formula & space group & case & functional & remark & result \\
\hline
ZrVGa & P4/nmm & on the lattice of ZrVSi & DFT-PBEsol & - & calculated band gap 0.00 eV \\
baddeleyite-type HfO$_{2}$ & - & nitrogen interstitial adjacent to a nitrogen interstitial & PBE0 & N_i–N_i(+6) may not be converged & transition level above valence band (+6/+4) 0.69 eV \\
Pt$_{4}$CoFe$_{5}$ & Pmmm, #47 & - & r²SCAN + SOC & - & magnetic anisotropy constant 4.52 MJ/m³; magnetic anisotropy energy 0.63 meV per magnetic atom; magnetic anisotropy field 6.8 T; magnetic hardness parameter 1.44; bound on the energy product 547 kJ/m³; spin magnetisation 1.66 T \\
Ni$_{5}$Cr & P$\bar{6}$2m, #189 & - & DFT-r2SCAN & - & lowest optical phonon at the zone centre (negative if imaginary) 137.0 cm⁻¹ \\
RuK$_{2}$Cs$_{2}$O$_{4}$ & C2/m, #12 & - & DFT-r2SCAN & - & mean on site force constant (Cs) 47 N/m; mean on site force constant (K) 46 N/m; mean on site force constant (Ru) 392 N/m; mean on site force constant (O) 150 N/m \\
nowackiite (Zn$_{3}$Cu$_{6}$As$_{4}$S$_{12}$) & - & - & DFT-r2SCAN & - & electron density of states mass 1.2 m_e; effective density of conduction states at 300 K 3.3e+19 per cm³; distance to the next conduction band 0.34 eV; hole mass 0.77 m_e; hole density of states mass 1.6 m_e; effective density of valence states at 300 K 5e+19 per cm³ \\
chalcopyrite MgSiP2 & I-42d & at 600 K & DFT-r2SCAN & - & cubic forces at classical thermal displacements percent of harmonic 23; four phonon percent of heat carrying phonons scattering 13; tunnelling percent of conductivity 3 \\
RhPO4 & Imma & - & DFT-r2SCAN & - & distance to the next valence band 0.00 eV \\
GaN covered by a-Si$_{0.8}$B$_{0.2}$O$_{1.38}$N$_{0.35}$ & - & - & r²SCAN with hybrid band edges & a learned potential made the glass; this method failed a lab check: barrier for electrons & electron barrier 3.94 eV \\
FrPbCl3 & P4/mbm & - & r²SCAN shifted to the HSE06 gap + SOC & - & calculated onset above band gap 0.09 eV; onset of direct absorption at 10 per μm 3.26 eV; direct absorption at 589 nm 2.2 per μm; efficiency of an ideal solar cell 0.5 μm thick by direct absorption 23.3 % \\
MgAgAsO$_{4}$ & I$\bar{4}$, #82 & erbium substitutional on silver & r²SCAN with HSE06 band edges & - & unpaired electrons outside 4f shells (charge +2) 0.00; unpaired electrons outside 4f shells (charge +1) 1; unpaired electrons outside 4f shells (charge 0) 0.00 \\
WMoO6 & - & sheet & DFT-r2SCAN & doubtful & electron affinity 6.96 eV \\
FeYGe & I4/mmm, #139 & - & DFT-PBEsol & - & formation energy -0.59 eV per atom \\
I-42d CuInS2(110) on P-4m2 AlInP2(112) [zincblende (110)], fit 2 & - & - & r²SCAN+rVV10 with HSE06 band edges & not checked against measurements & valence offset (film less substrate) 0.11 eV; conduction offset (film less substrate) -0.89 eV \\
Co$_{2}$CuBr$_{6}$ & C2/c, #15 & - & r²SCAN+U+rVV10 & - & mean Bader basin volume (Cu) 13.5 Å³; mean Bader basin volume (Co) 13.8 Å³; mean Bader basin volume (Br) 34.8 Å³ \\
iridarsenite (IrAs$_{2}$) & - & p-type carriers & HSE06 + SOC & - & highest power factor over relaxation time (with a coefficient of at least 100 microvolt per K, 300 K) 26 ×10¹⁰ W/(m K² s) \\